According to r²SCAN+rVV10, Sr2SnNbO6 (P4/mmm) has a unit cell volume (10 atoms) of 132.6 Å³.